Computed values

Calculations on Sc6BiP2Te3 [C2/m] with r2SCAN meta-GGA yield a Sc 3d PDOS at E_F (states/eV/Sc atom) of 0.59, a Bi 6s PDOS at E_F (states/eV/Bi atom) of 0.004, a Bi 6p PDOS at E_F (states/eV/Bi atom) of 0.077, a P 3p PDOS at E_F (states/eV/P atom) of 0.026, a Te 5s PDOS at E_F (states/eV/Te atom) of 0.002 and a Te 5p PDOS at E_F (states/eV/Te atom) of 0.053. Calculations on C11H8O3 [C2/c] with r2SCAN+rVV10 yield an E_hull of 318 meV per atom, an energy of cohesion of 5.24 eV/atom and a density ρ of 1.48 g/cm³. Calculations on the bismuth titanium oxide BiTi8O7 [Cmmm] with r2SCAN+DMFT at 600 K with no U on the anions, paramagnetic, from the conductivity under 0.5 eV yield a DMFT plasma frequency from the optical conductivity below 0.5 eV of 3.06 eV. Calculations on ZrMoWO8 [Cm] with evGW@r2SCAN yield a calculated E_g of 5.50 eV. Calculations on Hg vacancy in HgCdSeS [R3m] (in the growth that favours it most) with r2SCAN+rVV10 with HSE06 band edges (remark: further charges may be stable) yield a ΔE_f(q = +2) with the Fermi energy at the VBM of 1.17 eV, a ΔE_f(q = 0) with the Fermi energy at the VBM of 1.41 eV and a ΔE_f(q = -2) with the Fermi energy at the VBM of 2.11 eV. With vdW-DF2, we obtain for the (110) surface of Y5PdAl4 [P4/mmm] (5.0 Å film) an electronic DOS in a window of about ±0.2 eV centered on the Fermi energy of 0.877 states/eV per atom. Calculations on Cu2ZnGeTeS3 [Cm] with r2SCAN+SOC yield a spin splitting ΔE_VB of 5 meV, a k-linear spin-splitting coefficient of the valence band of 0.42 eV Å, a conduction-electron spin splitting of 11 meV and a conduction band spin splitting parameter α_c of 0.55 eV Å. With r2SCAN meta-GGA, we obtain for the silver indium antimonide Ag6InSb [Pmm2] (remark: metallic, and in good metals electrons carry most of the heat) a B/G of 3.48, a longitudinal wave speed c_L of 3.55 km s⁻¹, a transverse wave speed c_T of 1.62 km s⁻¹, a mean sound speed of 1.82 km s⁻¹, a Debye temperature of 204 K and a minimum lattice contribution to the thermal conductivity of 0.53 W/(m K). With r2SCAN+U, we obtain for the strontium cadmium plutonium oxide Sr2CdPuO6 [P21/c] an E_hull of 12 meV per atom and a density ρ of 7.06 g/cm³. With r2SCAN+rVV10 with HSE06 band edges, we obtain for the NaCl-type LuN (100)/cubic InP (110) heterojunction a ΔE_v (film relative to the substrate) of 0.415 eV and a ΔE_c (film relative to the substrate) of 0.0966 eV. With r2SCAN meta-GGA, we obtain for U2V2O11 (uranyl divanadate) [P21/c] a C44 of 28.2 GPa, a C55 of 35.5 GPa, a C66 of 18.9 GPa, a C15 of -13.9 GPa, a C25 of -2.9 GPa and a C35 of -44.1 GPa. Calculations on SrFeHgGa2 intermetallic [P4/mmm] with PBEsol+SOC (remark: not the ground state; doubtful) yield a calculated E_g of 0.00 eV.